Within r2SCAN, Ag2AuZn8 (C2/m, no. 12) is found to have a unit cell volume of 354.9 Å³ and a number of formula units Z of 2.
Within PBEsol, TaMoIrRh (Pmmm, no. 47) is found to have a volume of the conventional unit cell (Z = 1) of 59.67 Å³.
Co2PtNi (P4/mmm, no. 123) was studied in EAM (force field), where its volume of the conventional unit cell equals 46.87 Å³, its number of atoms in the cell equals 4 and its volume per atom equals 11.72 Å³.
Within HSE06, AgAs3O6 (P2/m, no. 10) is found to have a cell volume V (Z = 1) of 134.5 Å³.
Pt3Au2 (R-3m, no. 166) was studied in PBEsol, where its cell volume (hexagonal axes) equals 236.1 Å³ and its number of atoms in the cell equals 15.
Within PBEsol, B2NAs (R3m) is found to have a volume of the unit cell (hexagonal axes) of 116.3 Å³, a number of formula units Z of 3 and a volume per atom of 9.692 Å³.
VNi3RuSi3 (I212121, no. 24) was studied in PBEsol, where its unit-cell volume equals 369.3 Å³ and its number of atoms in the cell equals 32.
Within MACE-MPA-0 (machine-learned potential), Y3IrZn2 (P4/mmm) is found to have a volume of the conventional unit cell (Z = 1) of 131.4 Å³ and a volume per atom of 21.91 Å³.